## monoclinic Ga2IBr (#12), (001) plane strained biaxially by -2.4%
HSE06+D3 results
distance from Br to its farthest first-shell neighbor: 2.551 angstrom
(001) out-of-plane strain: 3.214 %